Computed values

Compound	Space group	Case	Method	Remark	Result
GdOCl	P4/nmm	-1.5% uniaxial strain along [001]	HSE06	-	maximum site-projected spin moment 6.847 μ_B
Ti5Nb5Ge6	Amm2, No. 38	-	r2SCAN	-	N_3d(E_F) of Ti in states/(eV·Ti atom) 1.02; N_4d(E_F) of Nb in states/(eV·Nb atom) 0.90; N_4s(E_F) of Ge in states/(eV·Ge atom) 0.021; N_4p(E_F) of Ge in states/(eV·Ge atom) 0.10
ZnRh3O6	Cmmm, No. 65	-	r2SCAN	-	color coordinate L* 56; CIELAB a* 1; b* value -13; C* 13
rhombohedral Ba3W2O9 (11-23) with a β-Lu2Si2O7 (010) overlayer	-	-	r²SCAN+rVV10	-	work of separation W_sep 1.14 J/m²; d_min (film–substrate) 2.00 Å; dipole potential step across the interface -0.426 eV
GePN3	P21, No. 4	temperature: 600 K	r2SCAN	-	κ_L along a 23 W/(m·K); LTC along the b-axis 27 W/(m·K); κ_L,c 22 W/(m·K)
MnSc2O4	Fd-3m, No. 227	-	r²SCAN+U	-	total magnetic moment per atom 0.00 μB per atom
C9H11ClCu2O10	Cmcm	-	r²SCAN+rVV10	-	ρ_calc 1.97 g/cm³
Cu2InGaS4	I-4	-	r2SCAN	-	F_vib(50 K) 37 meV atom⁻¹; F_vib(100 K) 33 meV atom⁻¹; F_vib(200 K) 16 meV atom⁻¹; F_vib(298 K) -12 meV atom⁻¹; F_vib(600 K) -138 meV atom⁻¹; F_vib(1000 K) -365 meV atom⁻¹
CO2 phase III	-	at 2 gigapascals	HSE06+D3	-	calculated minimum direct band gap 9.145 eV
TlCd(NO2)3	R3, No. 146	F_O center, 9b (0.0, 0.77, 0.29), μ_i set by the competing phases the host would decompose into	r²SCAN with HSE06 band edges	further charges may be stable	defect formation energy with E_F halfway between the VBM and CBM 1.86 eV
Sc4In2O9	P-3c1, No. 165	-	r²SCAN with spin–orbit coupling	-	valence-band spin-splitting energy 0.00 meV; k-linear spin-splitting coefficient of the valence band 0.00 eV Å; magnitude of the conduction-band spin splitting 0.00 meV; spin-splitting coefficient α for conduction electrons 0.00 eV Å
Pd8P2Te	C2/m, No. 12	-	r2SCAN	-	width of the photon-energy range with hyperbolic dispersion 0.00 eV; mean interband ε″ (800–2500 nm) 43